## potassium metasilicate (Cmcm, orthorhombic)
diffusion Monte Carlo on cohesion (with LDA's fixed nodes, against r²SCAN) results
correction by diffusion Monte Carlo to the cohesive energy: -0.01 eV per atom